{"compound": "CsCl-type TlI", "space_group": "Pm-3m, No. 221", "method": "SevenNet-l3i5 (machine-learned potential)", "cell volume (Z = 1) [Å³]": 77.88}
{"compound": "Li2InRhO4", "space_group": "P2/m", "method": "r2SCAN", "cell volume (Z = 1) [Å³]": 80.78, "volume per atom [Å³]": 10.10}